Ce2 Na3 S6 Ti1 (C2/m); r2SCAN; nearest neighbours (Ti–S) 2.53 Å; nearest neighbours (Ce–S) 2.83 Å; nearest neighbours (Na–S) 2.85 Å